r²SCAN+rVV10 shifted to the HSE06 gap predicts that I3SrTl in Cmcm, No. 63 has an onset of direct absorption at 1 per μm of 4.35 eV, a calculated onset above band gap of 0.21 eV, an onset of direct absorption at 10 per μm of 4.77 eV, a direct absorption at 589 nm of 0.00 per μm and an efficiency of an ideal solar cell 0.5 μm thick by direct absorption of 0.0 %.
r²SCAN+rVV10 predicts that CsCmSe2 in R-3m, No. 166 has a calculated least direct gap of 2.17 eV.
r²SCAN+SOC gives Cs2SiTe4Zn in I-42m, No. 121 a formation energy of -0.75 eV per atom.
r²SCAN+SOC predicts that a substitutional Zr impurity at the Sc site in CInScTi2 in P2/m, No. 10 (1 of 6 replaced) has a density of states within about 0.4 eV of the Fermi level of 0.663 states/eV per atom.